DFT results

ScSe2 [P-1]; r2SCAN+rVV10; Vzz(Sc) 1.39 ×10²¹ V/m²; asymmetry parameter η of the Sc EFG tensor 0.76; Sc quadrupolar coupling magnitude 7.38 MHz; highest Sc NQR frequency 1.48 MHz
Na2HAt [P4/nmm]; r2SCAN; average volume of sodium atoms by Bader partitioning 10.5 Å^3; average volume of hydrogen atoms by Bader partitioning 18.6 Å^3; average volume of astatine atoms by Bader partitioning 60.4 Å^3
Ca2BiH [P4/nmm]; r2SCAN; Vzz(Bi) 0.95 ×10²¹ V/m²; asymmetry parameter η of the Bi EFG tensor 0.00; Bi quadrupolar coupling magnitude 9.65 MHz; highest Bi NQR frequency 1.61 MHz; Vzz(H) -0.012 ×10²¹ V/m²; asymmetry parameter η of the H EFG tensor 0.00
CaAtBr [C2/m]; r2SCAN+rVV10; effective mass of holes in the b direction 0.42 m0; hole effective mass mh* at 5° from [001] 5.8 m0; hole mass 5° off the bc-plane normal 11 m0